[PBEsol] tetragonal Mn₂NH (space group P4/mmm), compare: elements: GGA-PBEsol atomic volume = 7.47 Å³ per atom, E_form at the PBEsol level = -0.273 eV per atom, maximum atomic moment m_max at the PBEsol level = 2.02 Bohr magnetons
[PBEsol] triclinic Al₂BaTeI₆ (space group P1), compare: mixture: GGA-PBEsol atomic volume = 42.11 Å³ per atom, E_form at the PBEsol level = -0.936 eV per atom
[PBEsol] tetragonal VTiC₂ (space group I4₁/amd), compare: mixture: GGA-PBEsol atomic volume = 9.27 Å³ per atom, E_form at the PBEsol level = -0.717 eV per atom
[PBEsol] LaPt2Si (space group Cmcm), compare: mixture: GGA-PBEsol atomic volume = 19.45 Å³ per atom, E_form at the PBEsol level = -1.144 eV per atom
[PBEsol] Ta8HgSe (space group P4mm), compare: mixture: GGA-PBEsol atomic volume = 18.29 Å³ per atom, E_form at the PBEsol level = -0.071 eV per atom
[PBEsol] ScCuSn (space group P63mc), compare: structure: GGA-PBEsol atomic volume = 18.52 Å³ per atom, E_form at the PBEsol level = -0.591 eV per atom